Computed values

r²SCAN gives CuPa2O6 in P2_1/c (remark: the magnetic order is undecided) a magnetization M of 0.11 μ_B/atom.
GGA-PBE gives CsGdZnSe3 in Cmcm an E_form of -1.44 eV atom⁻¹.
r2SCAN+rVV10 gives K4BeBi2 in R-3m a Debye velocity vD of 1.33 km/s, a fastest elastic wave speed in any crystal direction of 3.33 km/s, a minimum sound velocity over all directions of 0.74 km/s, a Zac (polycrystalline) of 8.3 MRayl and a Cahill–Watson–Pohl κL,min at room temperature of 0.23 W/mK.
HSE06@PBE gives 2H-SiC in P63mc a calculated band-gap energy of 3.20 eV. In the lab, it shows a band gap of 3.2 eV (2H).